{"compound": "CaAl2S4", "space_group": "Fddd", "system": "at 300 K", "method": "DFT-r2SCAN", "median group speed of heat-carrying modes in the direction of best heat conduction [km/s]": 2.4, "median heat-carrier lifetime in the most thermally conductive direction [ps]": 6.2}
{"compound": "InSnO2F", "space_group": "P4mm, #99", "method": "r2SCAN+rVV10", "single-layer thickness (outermost atoms, center to center) [Å]": 4.01, "lattice strain on going from bulk to free-standing monolayer [%]": -2.6, "centre-to-centre layer separation in the crystal [Å]": 4.83, "shortest interlayer contact [Å]": 2.79}